First-principles data

Ag14Fe2O9 (P-3)
functional: PBE+U
unit cell volume: 378.2 Å³
number of formula units Z: 1